Simulation summary

* Hf2Pt3Cu3 (Pmmm): PET-OMAD-S (machine-learned potential) conventional cell volume (Z = 1) 119.7 Å³
* Sb2Te3 (R-3c): GGA-PBEsol conventional cell volume (hexagonal axes, Z = 6) 1042 Å³
* TiNbO4 (I-4m2): GGA-PBEsol conventional cell volume 145.6 Å³, number of atoms in the cell 12
* HfNb5C6 (C2/m): r2SCAN meta-GGA conventional cell volume 274.3 Å³, number of formula units Z 2
* ZrSi3C2Ge2 (Pm): GGA-PBEsol conventional cell volume (Z = 1) 127.7 Å³
* Ga5PSb4 (P4/mmm): r2SCAN meta-GGA conventional cell volume 217.4 Å³, number of atoms in the cell 10
* LiCaIrH6 (P3m1): r2SCAN meta-GGA conventional cell volume 113.6 Å³, number of formula units Z 1, volume per atom 12.62 Å³
* TaNbC2 (P-6m2): RPBE conventional cell volume (4 atoms) 45.48 Å³
* HSbS2 (C2/m): rVV10 conventional cell volume 346.3 Å³, number of formula units Z 4
* K3BiV2O8 (P-3m1): r2SCAN meta-GGA conventional cell volume (14 atoms) 235.2 Å³, volume per atom 16.80 Å³
* Ca2Zn4SiGe3 (Amm2): PET-MAD-S 1.6 (machine-learned potential) conventional cell volume 377.9 Å³, number of formula units Z 2, volume per atom 18.89 Å³
* AuZn2Bi (P21/m): r2SCAN+rVV10 conventional cell volume (80 atoms) 1634 Å³
* Al2BiP (I-42d): r2SCAN+rVV10 conventional cell volume 405.8 Å³, number of atoms in the cell 16
* InGaAsSb (P222_1): r2SCAN meta-GGA conventional cell volume (8 atoms) 229.4 Å³
* Ge5Se4S (C2/m): r2SCAN meta-GGA conventional cell volume 433.8 Å³, number of formula units Z 2
* RhAl (P63/mmc): DFT-LDA conventional cell volume 54.07 Å³, number of atoms in the cell 4
* Mo4IrPt3 (Amm2): HSE03+SOC conventional cell volume (16 atoms) 236.9 Å³
* Y2CuAl3 (P3m1): r2SCAN meta-GGA conventional cell volume 123.7 Å³, number of formula units Z 1
* Ca3Cd6BiSb2 (C2/m): PET-OMat-S (machine-learned potential) conventional cell volume 629.8 Å³, number of atoms in the cell 24
* Bi3In5O12 (Ia-3d): r2SCAN meta-GGA conventional cell volume (160 atoms) 2322 Å³
* Ge2PbC3 (P3m1): r2SCAN meta-GGA conventional cell volume 86.55 Å³, number of atoms in the cell 6, volume per atom 14.42 Å³
* Cu5Au7 (C2/m): r2SCAN meta-GGA conventional cell volume (Z = 2) 363.1 Å³, volume per atom 15.13 Å³
* HfTaV4N6 (P3m1): SevenNet-0 (machine-learned potential) (remark: doubtful: it relaxed to a cell whose proportions differ from the given one's by over 8%) conventional cell volume 113.2 Å³, number of formula units Z 1, volume per atom 9.432 Å³
* Ti2TaAl3 (Cmmm): PET-OMat-S (machine-learned potential) conventional cell volume (12 atoms) 196.2 Å³, volume per atom 16.35 Å³